DFT results

With SCAN+rVV10, we obtain for AuZrCaLi in F4̄3m, cubic a volume of 21 Å³ per atom.
Calculations on Pd6GaSe2 in I4mm with DFT-r2SCAN yield a field gradient Vzz (Ga) of -1.14 ×10²¹ V/m², a field gradient's asymmetry (Ga) of 0.00, a quadrupole coupling size (Ga) of 4.73 MHz and a highest NQR line (Ga) of 2.36 MHz.